Simulation summary

Compound & Space group & Method & Remark & Theoretical optical absorption onset relative to E$_g$ [eV] & Lowest photon energy with direct absorption coefficient α$_{dir}$ ≥ 10 μm⁻¹ [eV] & α at 589 nm (direct transitions only) [per μm] & Ideal solar cell efficiency η (thickness L = 0.5 μm, direct absorption) [%] \\
\hline
CuCoV4O12 & P1 & r2SCAN+U shifted to the HSE06 gap & - & 0.27 & 4.15 & 0.00 & 4.4 \\
LiBaDyTe3 & Cmcm & r2SCAN+rVV10 shifted to the HSE06 gap & 4f levels left out & 0.65 & 3.01 & 0.11 & 13.0 \\
CrRb$_2$Se$_2$ & Ibam & r2SCAN+rVV10 shifted to the HSE06 gap & - & 0.00 & 2.27 & 0.00 & 13.1 \\
P$_2$RhSi$_3$ & P1 & r2SCAN shifted to the HSE06 gap & - & 0.61 & 1.78 & 26 & 16.1 \\
Ce$_2$F$_4$Se$_2$Sr & I4/mmm & r2SCAN shifted to the HSE06 gap & - & 0.01 & 3.78 & 0.00 & 15.8 \\
CeClO$_3$Ti & C2/m & r2SCAN+U shifted to the HSE06 gap & - & 0.08 & 5.72 & 0.00 & 6.5 \\
C$_{34}$H$_{32}$N$_2$S$_2$ & P-1 & r2SCAN+rVV10 shifted to the HSE06 gap & - & 0.01 & 2.45 & 0.00 & 12.9 \\
CoGe$_2$RhV$_2$ & Pm & r2SCAN shifted to the HSE06 gap & - & 0.30 & 2.02 & 24 & 24.6 \\
AsAuGe & C2 & r2SCAN shifted to the HSE06 gap & - & 0.32 & 1.10 & 45 & 10.2 \\
Na2NpI6 & R-3 & r2SCAN+rVV10 shifted to the HSE06 gap & - & 0.11 & 2.62 & 0.00 & 13.4 \\
BiRb$_2$Tl & P2$_1$/m & r2SCAN+rVV10 shifted to the HSE06 gap & - & 0.06 & 1.12 & 32 & 17.2 \\
CrCuS$_3$Sr & Cmcm & r2SCAN shifted to the HSE06 gap & - & 0.41 & 1.54 & 13 & 19.3 \\
Co$_3$NbO$_8$ & Cc & r2SCAN+U shifted to the HSE06 gap & - & 0.05 & 2.59 & 0.00 & 16.5 \\
AlGaP$_2$ & P-4m2 & r2SCAN shifted to the HSE06 gap & - & 0.35 & 3.63 & 0.00 & 8.9 \\
Ca3C3Se & P1 & r2SCAN shifted to the HSE06 gap & - & 0.64 & 2.52 & 1.9 & 13.6 \\
OPb & Cmce & r2SCAN+rVV10 shifted to the HSE06 gap & - & 0.25 & 3.14 & 0.00 & 6.3 \\
C$_{15}$H$_{13}$MnNO$_5$ & P-1 & r2SCAN+rVV10 shifted to the HSE06 gap & - & 0.11 & 2.98 & 0.00 & 8.3 \\
F$_2$O$_4$V$_3$ & Pc & r2SCAN+U shifted to the HSE06 gap & - & 0.06 & 1.94 & 27 & 25.1 \\
CaZn2N2 & P-3m1 & r2SCAN shifted to the HSE06 gap & - & 0.03 & 3.17 & 3.0 & 23.5 \\
Cl$_2$I$_4$K$_2$Te & C2/m & r2SCAN+rVV10 shifted to the HSE06 gap & - & 0.38 & 2.52 & 0.00 & 11.8 \\
AlBiNi$_2$Ti$_2$ & I-42d & r2SCAN shifted to the HSE06 gap & - & 0.34 & 1.37 & 61 & 17.0 \\
Ce5C2Cl9 & P-1 & r2SCAN+U shifted to the HSE06 gap & - & 0.01 & 2.56 & 0.00 & 13.5 \\
CdNpI6 & P-31m & r2SCAN+rVV10 shifted to the HSE06 gap & - & 0.10 & 3.29 & 3.6 & 21.1 \\
Ac$_4$CuLiO$_8$ & Cmmm & r2SCAN shifted to the HSE06 gap & - & 0.40 & 3.21 & 1.9 & 16.9 \\